First-principles data

According to Boltzmann equation in r2SCAN+U, with Ni's mass set to 24.3, NiO (Fm3̄m) (temperature: 300, mass of: Ni, mass: 24.3) has a mean phonon Γ/ω at 300 K (r2SCAN+U BTE, atomic mass of one species altered) of 0.60 %, an interband tunnelling share of the lattice thermal conductivity at 300 K (Boltzmann equation, r²SCAN+U, modified mass for one element) of 0.22 %, a τ_4ph⁻¹/τ_tot⁻¹ of heat-carrying modes (300 K, BTE, r²SCAN+U, modified mass for one element) of 13.9 % and a κ-weighted median phonon MFP at 300 K with mass substitution on one element (Boltzmann transport, r2SCAN with Hubbard U) of 38.4 nm.